DFT results

Ba6Ag3Au (P21/m); DFT (r2SCAN); formation energy from the elements: -0.29 eV atom⁻¹
CdS0.257Te0.743 (F-43m), random solid solution; hybrid DFT (HSE06); theoretical fundamental gap including spin–orbit effects: 1.30 eV; theoretical band gap bowing parameter: 1.10 eV; bowing parameter with spin-orbit coupling: 1.19 eV
YRhAuCu intermetallic (Pmmm); DFT (r2SCAN); formation energy from the elements: -0.56 eV atom⁻¹
Ba2CaFeO6 (barium calcium iron oxide) (Fm-3m), temperature: 600 K; r2SCAN+U; frequency at 50% cumulative lattice thermal conductivity: 46 1/cm; frequency at 90% cumulative lattice thermal conductivity: 176 1/cm
Al4TiO8 (aluminum titanium oxide) (C2/m); DFT (r2SCAN); average linear thermal expansion coefficient at 200 K: 2.9 10⁻⁶/K; average linear thermal expansion coefficient at room temperature: 4.5 10⁻⁶/K; average linear thermal expansion coefficient at 400 K: 5.5 10⁻⁶/K; average linear thermal expansion coefficient at 500 K: 6.0 10⁻⁶/K; average linear thermal expansion coefficient at 700 K: 6.6 10⁻⁶/K; average linear thermal expansion coefficient at 1000 K: 7.0 10⁻⁶/K
ordered Sn0.4Ge0.6Te (R-3m); DFT-PBEsol; atomic volume: 27.8 Å3/atom
aluminium oxide (Al2O3) (R-3); DFT (r2SCAN); frequency of the lowest Γ-point optical mode (negative values denote imaginary frequencies): 286.8 1/cm; mean κ_lat (T = 300 K): 25.11 W m-1 K-1; κph(300 K) perpendicular to the c axis: 27.58 W m-1 K-1; lattice thermal conductivity κL along c at room temperature: 20.17 W m-1 K-1; orientation-averaged phonon thermal conductivity at room temperature for isotopically pure material: 25.13 W m-1 K-1; vs experiment: Al2O3 (alumina): thermal conductivity 36 W/(m K) (ceramic, 300 K); Al2O3 (corundum, R-3c): thermal conductivity 0.3 W/(cm K), or 30 W/(m K) (in the basal plane, 298 K); Al2O3 (α, corundum, R-3c): thermal conductivity 33 W/(m K) (single crystal, along c, undoped)
Ti8O2N3 (C2/m); DFT (r2SCAN); atomic volume: 11.4 Å3/atom
TiO2(101) (P42/mnm)/MoO2(100) (P42/mnm), which rearranged; r2SCAN+rVV10 (remark: carriers leaked into the film; an idealized interface; this method failed its lab check); clamped-ion interfacial 1/C: 1.2 m²/F; added EOT (electronic response only): 0.4 angstrom
HgCd2S2Te (Imm2); DFT-PBEsol (remark: doubtful: the gap is so narrow that the bands may be crossed or inverted); theoretical minimum direct band gap: 0.018 eV
BaReH9 (P63/mmc); DFT (r2SCAN); Ba-site Vzz: -3.04 ×10²¹ V/m²; (Vxx − Vyy)/Vzz at the Ba site: 0.00; Ba quadrupolar coupling constant CQ (absolute value): 17.4 MHz; highest NQR transition frequency for Ba: 8.68 MHz; Re-site Vzz: 3.62 ×10²¹ V/m²; (Vxx − Vyy)/Vzz at the Re site: 0.00
Pb2VO9P2 (P21/c); r2SCAN+U; E(VB) − E(VB−1) in the spin channel of the valence-band maximum: 0.00 eV
Mg4N2S (Cmcm); DFT (r2SCAN); occupation n_2p per N atom: 5.0; VBM-referenced center of mass of the occupied N 2p partial DOS: -1.60 eV; occupation n_3p per S atom: 5.4; VBM-referenced center of mass of the occupied S 3p partial DOS: -3.38 eV
Mg2GeSe4 (I-42m); r2SCAN+SOC; spin splitting ΔEVB: 0.00 meV; valence-band linear Rashba/Dresselhaus spin-splitting coefficient: 0.10 eV Å; conduction-band spin splitting: 0.00 meV
Ca2InAlS5 (calcium indium aluminum sulfide) (Cmc21); DFT (r2SCAN); C11: 131 GPa; C12: 33.9 GPa; C13: 21.4 GPa; C22: 67.1 GPa; C23: 45.5 GPa; C33: 55.9 GPa
potassium metatitanate (K2TiO3) (Cmcm), Ta-on-Ti substitution; r2SCAN with HSE06 band edges (remark: further charges may be stable); number of unpaired electrons per defect of charge +1: 0.00; number of unpaired electrons per defect of charge 0: 1